Q: What does r²SCAN give for orthorhombic YAg5S4 (space group Immm, #71)?
A: The volume of the unit cell is 420.8 Å³, the number of atoms in the cell is 20 and the volume per atom is 21.04 Å³.

Task: estimate the r2SCAN+rVV10 result for InGa3Hf6N6Cl6 (space group P-3).
Answer: unit-cell volume 819.7 Å³ and number of formula units Z 2

Q: What does r2SCAN+rVV10 give for triclinic Li2BaTcCl8 (space group P-1, #2)?
A: The unit cell volume (Z = 1) is 297.4 Å³.

Q: What does HSEsol give for monoclinic BiSc7In8Se16 (space group C2/m, #12)?
A: The volume of the conventional unit cell (64 atoms) is 1608 Å³.